Computed values

| compound | space group | system | functional | remark | result |
|---|---|---|---|---|---|
| Al3InAs4 | P-43m | - | BLYP | without LO-TO splitting | top zone-centre optical mode 339 cm-1 |
| cesium sodium hydride (CsNa₂H₃) | Immm, orthorhombic | - | HSE06+BSE | - | binding energy of the first direct exciton 0.662 eV; first bright exciton energy EX 3.679 eV; BSE refractive index at 589 nm 2.069 |
| Pt₂Ge₂TeS | P2₁, monoclinic | - | GW (G₀W₀@r²SCAN) | - | calculated VBM–CBM gap 0.8 eV |
| iridium tin germanide (Ir₃Sn₂Ge₂) | C2/m, monoclinic | - | DFT (r2SCAN) | - | Ir 5d PDOS at EF (states/eV/Ir atom) 0.54; Sn 5s PDOS at EF (states/eV/Sn atom) 0.079; Sn 5p PDOS at EF (states/eV/Sn atom) 0.34; Ge 4s PDOS at EF (states/eV/Ge atom) 0.053; Ge 4p PDOS at EF (states/eV/Ge atom) 0.36 |
| Rb₄CuSi₂O₇ | P1̄, triclinic | - | r²SCAN+U | - | largest sphere-integrated spin magnetic moment 0.63 Bohr magnetons |
| intermetallic Co₃Sn₄ | R3̄m, rhombohedral | - | DFT (r2SCAN) | - | average Bader charge of Co -0.34 e; average Bader charge of Sn 0.26 e |
| amorphous Ge42As27Se31 | - | - | r²SCAN+rVV10 | a learned potential made the glass; this method failed its lab check; its conductivities tend to be low | thermal conductivity at 100 K from Allen-Feldman theory 0.183 W/mK; thermal conductivity at 150 K from Allen-Feldman theory 0.197 W/mK; thermal conductivity at 200 K from Allen-Feldman theory 0.203 W/mK; thermal conductivity at 250 K from Allen-Feldman theory 0.206 W/mK; thermal conductivity at 400 K from Allen-Feldman theory 0.210 W/mK; thermal conductivity at 500 K from Allen-Feldman theory 0.211 W/mK |
| cadmium hafnium tin oxide (Cd₂HfSnO₆) | P2₁/c, monoclinic | - | DFT (PBEsol) | - | direction-averaged hole mass mh (harmonic mean) 2.634 mₑ; ΔE_mix vs. Pnma CdSnO₃ and Pnma CdHfO₃ -4.152 meV atom⁻¹ |
| Sm2Ta2O7Cl2 | C2/m | (010) surface, ending in Sm2Ta2O7Cl2 over Sm2Ta2O7Cl2, from the bulk band edges | DFT (r2SCAN) | 4f levels left out | surface ionization energy 6.8 eV |
| C₈H₂₀ClCrNO₃ | C2, monoclinic | - | r²SCAN+rVV10 | - | magnitude of CQ(Cl) 29.6 MHz; highest Cl NQR frequency 14.8 MHz |
| NiGe₂P₃ | Imm2, orthorhombic | - | DFT (r2SCAN) | - | nearest-neighbour Ni–P distance 2.17 Å; nearest-neighbour Ge–P distance 2.34 Å |
| CoMoO₃(SeO₃)·H₂O | P1̄, triclinic | - | r²SCAN+U | - | valence-band hole effective mass at an angle of 11° to a 6.9 mₑ; effective hole mass 5° away from the [111] direction 24 mₑ |
| CuP₃O₉ | P2₁2₁2₁, orthorhombic | - | DFT (r2SCAN) | - | saturation magnetization 0.15 T |
| Ba2RhSbN | P4/mmm | - | r²SCAN+rVV10 | - | bare Drude plasma energy 4.12 eV; lowest of the three principal unscreened plasma energies 1.78 eV; lowest plasmon energy 10.15 eV; solar energy absorption of an opaque layer 53 %; spectral width of the hyperbolic regime 1.21 eV |
| KTlSeO₃ | P3̄m1, trigonal | - | DFT (r2SCAN) | - | r²SCAN energy gap without spin-orbit interaction 3.46 eV |
| cesium antimony bromide (Cs₃Sb₂Br₉) | P3̄m1, trigonal | - | r²SCAN+rVV10 | - | phonon contribution to the Helmholtz free energy (T = 50 K) 12 meV atom⁻¹; phonon contribution to the Helmholtz free energy (T = 100 K) 0.0 meV atom⁻¹; phonon contribution to the Helmholtz free energy (T = 200 K) -39 meV atom⁻¹; phonon contribution to the Helmholtz free energy (T = 298 K) -89 meV atom⁻¹; phonon contribution to the Helmholtz free energy (T = 600 K) -289 meV atom⁻¹; phonon contribution to the Helmholtz free energy (T = 1000 K) -613 meV atom⁻¹ |